Computed values

Within phonons at Γ and the response to a field (r2SCAN), Zn2Al2S5 (P2_1, monoclinic) (temperature: 300, bands: hse06, carriers: electrons, doping: 19) is found to have a static permittivity, as AMSET was given it of 7.6 and a polar phonon's effective energy of 43 meV.
Ca2P2Se6 (P2_1/c, monoclinic) was studied in phonons at Γ and the response to a field (r2SCAN), where its static permittivity, as AMSET was given it equals 11.3 and its polar phonon's effective energy equals 23 meV.